Calculated properties

Calculations on glassy HZO (Zr:Hf = 67:33) with r2SCAN+rVV10 (remark: a learned potential made the glass; this method failed its lab check; its conductivities tend to be low) yield a Allen-Feldman thermal conductivity (100 K) of 0.462 W/(m K), a Allen-Feldman thermal conductivity (150 K) of 0.658 W/(m K), a Allen-Feldman thermal conductivity (200 K) of 0.802 W/(m K), a Allen-Feldman thermal conductivity (250 K) of 0.904 W/(m K), a Allen-Feldman thermal conductivity (400 K) of 1.06 W/(m K) and a Allen-Feldman thermal conductivity (500 K) of 1.11 W/(m K). Calculations on B₂GeO₅ (P1) with r2SCAN+rVV10 yield a gap slope with pressure of 3.3 meV/GPa, a calculated gap slope with log volume of -0.05 eV, a calculated least direct gap slope with log volume of -1.32 eV and a hydrostatic bulk modulus of 16.0 GPa. With r2SCAN, we obtain for GaCr3N2 (Cmcm) a formation energy of -0.6 eV per atom. With r2SCAN, we obtain for Ta₆W (C2/m) a width of hyperbolic range of 0.00 eV and a mean interband ε2 from 800 to 2500 nm of 27. Calculations on the nitrogen self-interstitial in N₈O₆P₆Sr₃ (P3̄) with r2SCAN with HSE06 band edges (remark: further charges may be stable) yield a transition level below conduction band (+3/+2) of 5.46 eV, a transition level above valence band (+2/+1) of 1.18 eV, a transition level below conduction band (+2/+1) of 4.83 eV, a transition level above valence band (+1/-1) of 1.78 eV and a transition level below conduction band (+1/-1) of 4.23 eV. Calculations on Ca₄F₃H₅ (P4̄3m) with LDA yield a calculated band gap of 3.1 eV. With r2SCAN+rVV10, we obtain for a neutral selenium vacancy in ordered MoSe₀.₅S₁.₅ (P6̄m2) (Se-rich) a unrelaxed formation energy of 2.78 eV and a change of net moment of 0.0 μB. Calculations on valence-band holes in CuLa₃Se₇Sn (P6₃) with r2SCAN with spin–orbit coupling yield a highest power factor over relaxation time (300 K) of 6.4 ×10¹⁰ W/(m K² s), a highest power factor over relaxation time (600 K) of 12 ×10¹⁰ W/(m K² s) and a highest power factor over relaxation time (900 K) of 13 ×10¹⁰ W/(m K² s). Calculations on Cu₄FePd₇ (P3̄m1) with r2SCAN yield a volume of 14 Å³ per atom. With GW (G0W0@r2SCAN), we obtain for ordered MgSn₀.₅Si₀.₅P₂ (I4̄) a calculated band gap of 2.6 eV. With r2SCAN, we obtain for La₂O₅W (P2/m) a magnetic moment of 0.0 μB per atom. Calculations on Ni₅Pd (P3̄m1) with OFR2 yield a density of states within about 0.4 eV of the Fermi level of 1.359 states/eV per atom, a spin polarisation near the Fermi level of -67.58 % and a largest spin moment on one atom of 0.711 μB. With r2SCAN, we obtain for Al₄PtRhY₂ (Amm2) a unscreened plasma energy of free electrons of 3.93 eV, a least unscreened plasma energy over polarisations of 3.18 eV, a lowest plasmon of 15.22 eV, a plasmonic quality −ε1/ε2 at 633 nm of 0.15, a sunlight absorbed by an opaque piece of 44 % and a daylight through a 10 nm film of 27 %. Calculations on HoNi₅Si₃ (Pnma) with r2SCAN yield a states at the Fermi level per eV per atom of its element (Ho 5d) of 0.52, a states at the Fermi level per eV per atom of its element (Ni 3d) of 0.44 and a states at the Fermi level per eV per atom of its element (Si 3p) of 0.29. With r2SCAN+U+rVV10, we obtain for CoCsI₄Tl (P2₁/m) a volume of 42 Å³ per atom. Calculations on FeCo2Ni (I-4m2) with r2SCAN yield a nearest neighbours (Co–Co) of 2.48 Å, a nearest neighbours (Fe–Co) of 2.48 Å and a nearest neighbours (Fe–Ni) of 2.48 Å. Calculations on LuAlO3 (P21/m) with MACE-MPA-0 (machine-learned potential) yield a lowest optical phonon at the zone centre (negative if imaginary) of 76.30 cm⁻¹. Calculations on Cs2ThCl6 (P-3m1) with r2SCAN+rVV10 yield a mean on site force constant (Cs) of 21 N/m, a mean on site force constant (Th) of 252 N/m and a mean on site force constant (Cl) of 58 N/m. Calculations on N₃OY₄ (Pm3̄m) with r2SCAN (remark: metallic, and in good metals electrons carry most of the heat) yield a bulk over shear modulus of 1.36, a longitudinal sound speed of 7.52 km/s, a transverse sound speed of 4.58 km/s, a mean sound speed of 5.06 km/s, a Debye temperature of 619 K and a minimum lattice thermal conductivity of 1.6 W/(m K). With r2SCAN+rVV10, we obtain for P42/m La2Pd2O5(110) on Fd-3m ZnAl2O4(111) a shortest distance across of 1.85 Å. Calculations on LiMnFeF6 (P321) with r2SCAN+U yield a bulk over shear modulus of 2.32, a longitudinal sound speed of 5.45 km/s, a transverse sound speed of 2.85 km/s, a mean sound speed of 3.19 km/s, a Debye temperature of 421 K and a minimum lattice thermal conductivity of 1.2 W/(m K). Calculations on BaGa₂Pd₂Sc (P3̄m1) with r2SCAN yield a unscreened plasma energy of free electrons of 3.82 eV, a least unscreened plasma energy over polarisations of 2.30 eV, a lowest plasmon of 11.32 eV, a plasmonic quality −ε1/ε2 at 633 nm of 0.08, a sunlight absorbed by an opaque piece of 42 % and a daylight through a 10 nm film of 35 %. With r2SCAN+rVV10, we obtain for C₄H₁₆In₂N₂S₇Sb₂ (C2/c) a shear modulus of 9.1 GPa, a Young's modulus of 23.0 GPa, a Poisson ratio of 0.26, a density of 2.80 g/cm³, a hydrostatic bulk modulus of 15.6 GPa and a universal anisotropy index of 0.82. Calculations on FeGaNi₂ (P4/mmm) with PBEsol+SOC yield a calculated band gap of 0.0 eV. With r2SCAN, we obtain for NpO₆Pb₂Tl₂ (C2/m) a hole mass (at 6° from a) of 15 m_e. Calculations on BiMg₅ (R32) with r2SCAN yield an interband ε2 (0.5 eV) of 131, an interband ε2 (0.75 eV) of 68, an interband ε2 (1 eV) of 54, an interband ε2 (1.25 eV) of 53, an interband ε2 (1.5 eV) of 52 and an interband ε2 (2 eV) of 19. With r2SCAN, we obtain for Pd2Cu2Zn3 (C2/m) a bulk modulus of 149 GPa. Calculations on GdYZr2Sb2 (I4mm) with r2SCAN+rVV10 yield a states at the Fermi level of 0.67 per eV per atom. With r2SCAN+rVV10, we obtain for Mg₂P₂Se₆ (R3̄) an electron effective mass of 0.66 electron masses. Calculations on Ca2Pd3ZnGa4 (P-4m2) with r2SCAN yield a states at the Fermi level per eV per atom of its element (Ca 3d) of 0.42, a states at the Fermi level per eV per atom of its element (Pd 4d) of 0.24, a states at the Fermi level per eV per atom of its element (Zn 3d) of 0.014, a states at the Fermi level per eV per atom of its element (Ga 4s) of 0.065 and a states at the Fermi level per eV per atom of its element (Ga 4p) of 0.59. With r2SCAN+rVV10, we obtain for O₆S₂Sr (R3) a calculated band gap of 5.9 eV. Calculations on Ir₂Mg₈Rh (Immm) with r2SCAN yield a mean Bader charge (Mg) of 1.50 e, a mean Bader charge (Rh) of -3.95 e and a mean Bader charge (Ir) of -4.01 e.